monoclinic AgZrSi2O7 [C2, no. 5] | r2SCAN | electron mass (at 5° from [101]) 3.5 m_e | electron mass (at 21° from c) 13 m_e
amorphous HfO2 covered by crystalline AlMo, interfacial oxygen 7 nm⁻² | r2SCAN (remark: a learned potential made the glass; this method failed its lab check) | effective work function 3.861 eV
AlAs (110)/ScAlN2 (110) [wurtzite (10-10)] heterointerface | r2SCAN+rVV10 with HSE06 band edges | valence offset (film less substrate) 1.48 eV | conduction offset (film less substrate) -0.748 eV
orthorhombic Y6IrCu5 [Cmmm, no. 65] | r2SCAN | mean Bader basin volume (Y) 16.1 Å³ | mean Bader basin volume (Ir) 31.2 Å³ | mean Bader basin volume (Cu) 23.9 Å³